| Compound | Symmetry | Functional | Calculated band gap [eV] |
|---|---|---|---|
| HfBiTe | R-3m | HSE | 0.00 |